Computed values

AcRh(AsO4)2 in C2/m
functional: r²SCAN shifted to the HSE06 gap
refractive index at long wavelengths: 1.91
electronic permittivity: 3.66
refractive index at 589 nm: 1.95
birefringence at long wavelengths: 0.065
birefringence at 589 nm: 0.065
Abbe number: 37

CaPdZnSn2 in I-4m2
functional: DFT (r2SCAN)
permittivity at 633 nm (ε1): 2.2
permittivity at 633 nm (ε2): 13

BaCa3Ge8 in R32, -1.5% uniaxial strain along [0001]
functional: DFT (r2SCAN)
lowest optical phonon at the zone centre (negative if imaginary): -44.86 cm⁻¹

BaPdP in P-6m2, (11-20) surface, 8.3 Å film
functional: r²SCAN+SOC
density of states within about 0.2 eV of the Fermi level: 0.614 states/eV per atom

Hf2ZrPd4Sb4 in I-42m
functional: DFT (r2SCAN)
hole mass (in the ab plane): 0.57 m_e
hole mass (along c): 0.68 m_e

InGaS2 in C2/c
functional: r²SCAN+rVV10
distance to the next valence band: 1.57 eV

Ga2SbTe4Cl7 in P21/c
functional: r²SCAN+rVV10
band centre from the valence band top (filled shells, Sb 5p): -3.10 eV
electrons per atom (filled shells, Te 5s): 1.9
band centre from the valence band top (filled shells, Te 5s): -10.93 eV
electrons per atom (filled shells, Te 5p): 3.9
band centre from the valence band top (filled shells, Te 5p): -2.54 eV
electrons per atom (filled shells, Cl 3p): 5.4

NiV3O8 in P1
functional: r²SCAN+U
bulk modulus: 149 GPa

K2Pt(CN)4Cl2 in P21/c
functional: DFT (r2SCAN)
energy above hull: 360 meV/atom
cohesive energy: 4.92 eV/atom
density: 2.84 g/cm³
formation energy with spin-orbit coupling: -0.337 eV/atom

Mg2LaTaSe6 in R-3
functional: PET-OMat-S (machine-learned potential)
lowest optical phonon at the zone centre (negative if imaginary): -50.36 cm⁻¹

AgAl(SeO4)2 in C2/m
functional: DFT (r2SCAN)
bulk over shear modulus: 1.79
longitudinal sound speed: 4.51 km/s
transverse sound speed: 2.55 km/s
mean sound speed: 2.84 km/s
Debye temperature: 359 K
minimum lattice thermal conductivity: 0.97 W/(m K)

FrIrO3 in P63/mmc
functional: DFT (r2SCAN)
mean Bader charge (Fr): 0.93 e
mean Bader charge (Ir): 1.89 e
mean Bader charge (O): -0.94 e

BaCdNiF6 in P-31c
functional: r²SCAN+U
mean electron effective mass: 0.58 m_e

KInCl3 in P-3
functional: r²SCAN+rVV10
nearest neighbours (In–Cl): 2.46 Å
nearest neighbours (K–Cl): 3.10 Å

K2LiGaF6 in Fm-3m, V_Ga
functional: r²SCAN with HSE06 band edges
zero phonon line (electron capture at charge -2): 3.86 eV
relaxation energy (electron capture at charge -2): 2.81 eV
mean phonon energy (electron capture at charge -2): 47 meV
lower bound on the Huang Rhys factor (electron capture at charge -2): 59.8
classical barrier to nonradiative capture (electron capture at charge -2): 0.10 eV
emission peak if radiative (electron capture at charge -2): 1.05 eV

Mg4Au in I4/m
functional: DFT (r2SCAN)
states at Fermi level with spin-orbit coupling: 0.33 per eV per atom

TlAsF6 in R-3, electrons
functional: r²SCAN with spin–orbit coupling
Seebeck coefficient at 600 K (doping 1e+18 per cm³): -673 μV/K
Seebeck coefficient at 600 K (doping 1e+19 per cm³): -475 μV/K
Seebeck coefficient at 600 K (doping 1e+20 per cm³): -280 μV/K
Seebeck coefficient at 600 K (doping 1e+21 per cm³): -113 μV/K

C16H8In2O10 in I4122
functional: r²SCAN+rVV10
formation energy: -0.63 eV/atom

Cs4MnAs2Cl12 in R-3m
functional: r²SCAN+U+rVV10
volume: 28.9 Å³/atom

C12H8MnN4S2 in C2/c
functional: r²SCAN+rVV10
shear modulus: 6.7 GPa
Young's modulus: 17.3 GPa
Poisson ratio: 0.29
density: 1.73 g/cm³
hydrostatic bulk modulus: 11.8 GPa
universal anisotropy index: 2.2

Li2CdZnF6 in R3
functional: DFT (r2SCAN)
mean Bader charge (Li): 0.92 e
mean Bader charge (Cd): 1.50 e
mean Bader charge (Zn): 1.51 e
mean Bader charge (F): -0.81 e

orthorhombic yttrium tungstate in Pbcn, Y_i, in the growth that favours it most
functional: r²SCAN with HSE06 band edges
remark: further charges may be stable
formation energy with Fermi level at valence band top (charge +3): -6.85 eV
formation energy with Fermi level at valence band top (charge +2): -3.38 eV
formation energy with Fermi level at valence band top (charge 0): 6.28 eV

Ta2RuN3 in P-62m
functional: mBEEF
density of states within about 0.2 eV of the Fermi level: 0.336 states/eV per atom

IrGa2 in Cmcm
functional: HSE06 with spin–orbit coupling
undoped carriers of each sign (300 K): 7.3e+21 per cm³
undoped carriers of each sign (600 K): 7.3e+21 per cm³
undoped carriers of each sign (900 K): 7.3e+21 per cm³